Simulation summary

[PBEsol+DMFT] Ga3 Ir1 Nb2 (R-3m): γ = 7.728 mJ/(mol K²)
[PBEsol+DMFT] Pt2 Si3 V1 (P-4m2): γ = 35.250 mJ/(mol K²)
[PBEsol+DMFT] Pd3Ni (I4/mmm): γ = 27.936 mJ/(mol K²)
[PBEsol+DMFT] pyrite-type NiS2 (Pa-3): γ = 7.563 mJ/(mol K²)
[PBEsol+DMFT] Sb2 Sn1 Ti6, film with its surfaces parallel to the (10-10) planes, ~12 Å thick, indexed on the ordered crystal's axes, outermost Ti replaced by Hf: γ = 38.916 mJ/(mol K²)
[PBEsol+DMFT] CrP (chromium phosphide) (I41md): γ = 6.454 mJ/(mol K²)
[PBEsol+DMFT] Pt1 Ru1(110) slab (P4/mmm), film thickness 5.7 Å: γ = 7.794 mJ/(mol K²)
[PBEsol+DMFT] Cr2 Ge1 Si1 Y1 (I4mm) (remark: not the ground state): γ = 42.170 mJ/(mol K²)
[PBEsol+DMFT] Hf1 Ir1 Ni1 (P21/m): γ = 6.405 mJ/(mol K²)
[PBEsol+DMFT] Ga1 Pd2 Y1 (Fm-3m): γ = 4.788 mJ/(mol K²)
[PBEsol+DMFT] Co2 Ge1 Ti1 (Pm-3m): γ = 22.092 mJ/(mol K²)
[PBEsol+DMFT] TiNb2Mn3 (P4/mmm): γ = 20.508 mJ/(mol K²)